DFT results

The (110) facet of cubic In₃(PO₄)₂ in I4̄3d (terminated by a half layer of O, with O (out of PO₃), a half layer of In₂P₂O₄, PO₂ (out of PO₃), a half layer of O and In₄O₂ beneath, from the bulk band edges) was studied in HSE, where its valence band maximum below the vacuum level equals 8.09 eV.
Within HSE, rhombohedral Mg₁₃Se₇S₆ in R3̄m is found to have a calculated direct gap Eg^dir of 3.64 eV.
Within r²SCAN, tetragonal Ag₂ZnGa in P4/mmm is found to have a Vzz at the Ag nucleus of -1.11 ×10²¹ V/m², an EFG asymmetry parameter η at the Ag site of 0.00, a Vzz at the Zn nucleus of 1.26 ×10²¹ V/m², an EFG asymmetry parameter η at the Zn site of 0.00, a modulus of the zinc nuclear quadrupole coupling e²Qq/h of 3.71 MHz and a frequency of the uppermost Zn NQR line of 1.11 MHz.
anti-CdI2-type Ti2O in P-3m1 was studied in optB86b-vdW, where its cell volume per atom equals 12.1 Å3/atom.
Within r²SCAN, Hf4Zr3 in P63/m is found to have a Vzz at the Zr nucleus of 5.26 ×10²¹ V/m², an EFG asymmetry parameter η at the Zr site of 0.13, a modulus of the zirconium nuclear quadrupole coupling e²Qq/h of 22.4 MHz and a frequency of the uppermost Zr NQR line of 6.70 MHz.
Within r²SCAN, TiRuPt in Amm2 is found to have a g(EF) of 0.71 per eV per atom.
Within GGA-PBEsol, Ru replacing Ni in trigonal IrCoNiAl₃ in P3m1 (1 in every 6 substituted) is found to have a DOS within ~0.4 eV of EF of 0.487 states/eV per atom, a spin polarization ratio near the Fermi energy of 0.87 % and a largest single-site spin moment (m_max) of 0.342 Bohr magnetons.
Within HSE03, the (112̄0) facet of rhombohedral KScSeTe in R3m (6.1 Å slab) is found to have a surface EA of 2.89 eV.
Within r²SCAN, PbSiP2 in I-42d is found to have a mass density of 5.441 g/cm³, a mean nearest-neighbor separation of 2.428 Å, a length of lattice vector a of 6.693 Å, a cell length c of 8.099 Å and a mean bond length between the Pb site and its 4 nearest neighbours of 2.976 Å.
Ag2GaGeSe4 in I-4 was studied in r²SCAN+rVV10, where its imaginary dielectric function ε2 (interband only) at 3 eV equals 7.2 and its imaginary dielectric function ε2 (interband only) at 5 eV equals 7.7.
CuAl2-type dichromium boride (double counting: fixed, bands: r2scan, kelvin: 600) was studied in r²SCAN+DMFT at 600 K with a fixed double counting, where its DMFT magnetic-ion character of the band-edge states (lesser of the two edge values, 0 if there is no gap or a broad band defines it) equals 0.00 %.
Within r²SCAN, Ba2Sr7Ca2 in C2/m is found to have a cell volume per atom of 56.9 Å3/atom.